Formula, Space group, Method, Result
monoclinic NaPb₂Fe₂N₃, C2/c, PET-OMat-S (machine-learned potential), unit-cell volume 636.6 Å³; number of atoms in the cell 32
MgIn, Pm-3m, MACE-MPA-0 (machine-learned potential), unit cell volume 47.92 Å³; number of atoms in the cell 2
MgHfZnGa, Pmmm, DFT-HSE06, unit-cell volume (Z = 1) 70.50 Å³
Cu2InAlSe4, P-3m1, MACE-MPA-0 (machine-learned potential), unit cell volume 198.7 Å³; number of formula units Z 1
orthorhombic PtGeTe, Pbca, DFT-r2SCAN, conventional cell volume (24 atoms) 510.5 Å³
BeZnSe2, Pmn21, PET-MAD-S 1.6 (machine-learned potential), cell volume 158.3 Å³; number of formula units Z 2; volume per atom 19.79 Å³
hexagonal HfCuPb, P6₃/mmc, PET-OMat-S (machine-learned potential), conventional cell volume 117.0 Å³; number of atoms in the cell 6
Th2Al, I4/mcm, DFT-r2SCAN, volume of the unit cell (Z = 4) 338.8 Å³
cubic MoCd₃, Pm3̄m, DFT-PBE, unit cell volume 76.73 Å³; number of atoms in the cell 4
orthorhombic Zr₃TcOs₂, Cmcm, DFT-r2SCAN, unit cell volume (Z = 4) 436.8 Å³; volume per atom 18.20 Å³
K3ScI6, Fm-3m, DFT-PBE, unit cell volume 1925 Å³; number of atoms in the cell 40; volume per atom 48.13 Å³
cubic Ag₃TaSe₄, P4̄3m, AM05, cell volume V 232.1 Å³; number of formula units Z 1; volume per atom 29.01 Å³
hexagonal YGa₂, P6/mmm, vdW-DF-cx, unit-cell volume (Z = 1) 61.11 Å³
tetragonal CoNi₃, P4/mmm, DFT-PBEsol, cell volume (Z = 1) 41.46 Å³; volume per atom 10.36 Å³
trigonal Li₇Hf₁₄N₁₈, P3̄1m, DFT-r2SCAN, cell volume V 423.1 Å³; number of atoms in the cell 39
trigonal ordered Hf₁.₅Ti₀.₅CO, P3̄m1, DFT-r2SCAN, unit-cell volume 188.2 Å³; number of atoms in the cell 16; volume per atom 11.76 Å³
trigonal Pd₂Cd₃, P3̄m1, MS2, unit-cell volume (5 atoms) 96.95 Å³
NbVS4, Pm, r2SCAN+rVV10, conventional cell volume 112.6 Å³; number of atoms in the cell 6
rhombohedral InGa₆P₃As₄, R3m, SevenNet-l3i5 (machine-learned potential), "unit cell volume (hexagonal axes, Z = 3) 976.7 Å³"
tetragonal Nb₂Pd, P4/nmm, WC, cell volume (Z = 2) 100.2 Å³; volume per atom 16.71 Å³
CoIr2Al3, P-3m1, DFT (LDA), unit cell volume (Z = 1) 74.91 Å³
monoclinic K₂S₂O₅, P2₁/m, DFT-PBEsol, volume of the conventional unit cell 318.9 Å³; number of atoms in the cell 18; volume per atom 17.72 Å³
monoclinic MgAg₃Ga, P2₁/c, DFT-r2SCAN, conventional cell volume 345.8 Å³; number of formula units Z 4
orthorhombic ScZr₂N, Cmmm, DFT (LDA), volume of the unit cell 137.7 Å³; number of atoms in the cell 8